{"formula": "Ta3C", "sg": "Immm, #71", "case": "(011) face", "xc": "r2SCAN+rVV10", "E_vac − E_F [eV]": 4.16}
{"formula": "ThNiSn(100) [F-43m]/BaSnO3(100) [Pm-3m] interface", "xc": "r2SCAN+rVV10", "work of interfacial separation [J/m^2]": 2.06, "minimum interfacial distance [Å]": 1.93, "interface dipole potential step ΔV [eV]": 0.220}